Computed values

| Formula | Symmetry | Case | Theory | Remark | Result |
|---|---|---|---|---|---|
| Lu3B5O12 | Pmna | O-site N (N_{O}), site 4g at 0.25 0.66 0.25 | r²SCAN with HSE06 band edges | further charges may be stable | number of unpaired electrons in the 0 charge state 1; number of unpaired electrons in the -1 charge state 0.00 |
| chalcopyrite In0.5Ga0.5P | - | In-site Sn (Sn_{In}) | r²SCAN with HSE06 band edges | further charges may be stable | number of unpaired electrons in the +1 charge state 0.00; number of unpaired electrons in the 0 charge state 1 |
| ordered Mg0.5Zn0.5Se | R3m | Zn-on-Se antisite (Zn_{Se}), site 3a at 0 0 0.13 | r²SCAN+rVV10 with HSE06 band edges | - | number of unpaired electrons in the +2 charge state 0.00; number of unpaired electrons in the +1 charge state 1; number of unpaired electrons in the 0 charge state 0.00; number of unpaired electrons in the -1 charge state 1 |
| Cd3BeS4 | P-43m | Cd-site Ni (Ni_{Cd}) | r²SCAN with HSE06 band edges | - | number of unpaired electrons in the +1 charge state 3; number of unpaired electrons in the 0 charge state 2; number of unpaired electrons in the -1 charge state 1 |